compound, symmetry, theory, γ [mJ/(mol K²)]
Y3Rh2Au, P4/mmm, PBEsol+DMFT, 7.368